Calculated properties

Within r²SCAN, the Ca₂Mg₂Cu₆Zn₉(10-14) surface [R-3m, rhombohedral] is found to have a surface energy of 1.12 J/m2.
Within r²SCAN, Rb₃TaF₇ [Cm, monoclinic] is found to have a formation energy of -3.18 eV/atom.
Within r²SCAN, a randomly substituted solid solution of Zr₂.₅Ti₂.₅Ge₃ [P6₃/mcm, hexagonal] is found to have a volume of 18.0 Å³/atom.
YZn₁₀Al₂ [Fmmm, orthorhombic] was studied in r²SCAN, where its elastic constant (C11) equals 139 GPa, its elastic constant (C12) equals 60.2 GPa, its elastic constant (C13) equals 54.4 GPa, its elastic constant (C22) equals 164 GPa, its elastic constant (C23) equals 67.1 GPa and its elastic constant (C33) equals 163 GPa.
Within PBEsol+D3(BJ), BiSnPS6 [R3] (remark: doubtful: it includes the strain energy of another functional's geometry) is found to have a formation energy of -0.33 eV/atom.
Within r²SCAN, Y2Co14Ga3 [R3m] is found to have a magnetic moment of 1.19 μB/atom.
Within r²SCAN, migration of the Re_Rh–V_Rh pair in fcc metallic rhodium is found to have a migration barrier (in all three dimensions) of 2.67 eV, a top of the highest hop in which the guest moves of 2.67 eV, an activation energy of diffusion of 4.49 eV, a vacancy formation energy of 1.81 eV and a solute-vacancy binding energy (positive if they attract) of -0.01 eV.
Within PBEsol, SrTeH₆ [C2/m, monoclinic] (remark: doubtful) is found to have a lattice constant a of 10.64 Å.
a-BNH (atomic ratio B:N:H = 64:7:29, density 2.025 g/cm³) was studied in r2SCAN with HSE06's shift (remark: a learned potential made the glass; this method failed a lab check: refractive index), where its refractive index at 633 nm equals 2.794.
BaMn₃S₄ [Pa-3, cubic] was studied in r²SCAN, where its density equals 3.61 g/cm³, its energy above competing phases equals 88 meV/atom and its cohesive energy equals 4.32 eV/atom.
Within r²SCAN, the (10-10) surface of K3Nb3O6(BO3)2 [P-62m] (ending in half a plane of O over K, from the bulk band edges) is found to have a surface ionization energy of 7.20 eV.
rhombohedral potassium niobium oxide (+2% equibiaxial strain in (11-20)) was studied in r2SCAN+D3(BJ), where its lowest optical phonon at the zone centre (negative if imaginary) equals 167.4 cm⁻¹, its mean electronic relative permittivity equals 4.742 and its long-wavelength refractive index (mean over directions) equals 2.178. Measurements on unstrained KNbO3 (Amm2) find an electronic permittivity of 4.69 and a refractive index of 2.33 (at 633 nm).